Computed values

L12 ScPt3 (Pm-3m) by r2SCAN+rVV10 => unit cell volume 62.24 Å³, number of atoms in the cell 4
Bi2Ba7SbO2 (I4/mmm) by r2SCAN+rVV10 => unit-cell volume (24 atoms) 827.5 Å³, volume per atom 34.48 Å³